Computed values

compound & method & result \\
\hline
R-3m NaRhO$_2$ (0001) deposited on P-3m1 MgCl$_2$ (0001) & r2SCAN+rVV10 with HSE06 band edges & valence-band edge of NaRhO$_2$ above that of MgCl$_2$ 5.93 eV; conduction-band edge of NaRhO$_2$ above that of MgCl$_2$ 2.18 eV \\
P-3m1 ZrSe2(0001) on P-3m1 MgAl2C2(0001) & r2SCAN+rVV10 with HSE06 band edges & valence-band edge of ZrSe$_2$ above that of MgAl$_2$C$_2$ -0.494 eV; conduction-band edge of ZrSe$_2$ above that of MgAl$_2$C$_2$ -2.17 eV \\
C2/c Bi$_2$Se$_3$O$_{10}$ (100) deposited on P2/c InNbO$_4$ (110) & r2SCAN+rVV10 with HSE06 band edges & valence-band edge of Bi$_2$Se$_3$O$_{10}$ above that of InNbO$_4$ -0.05 eV \\
P2/c ZnWO$_4$ (010) deposited on Fm-3m SrTe (100) & r2SCAN+rVV10 with HSE06 band edges & valence-band edge of ZnWO$_4$ above that of SrTe -3.15 eV; conduction-band edge of ZnWO$_4$ above that of SrTe -1.00 eV \\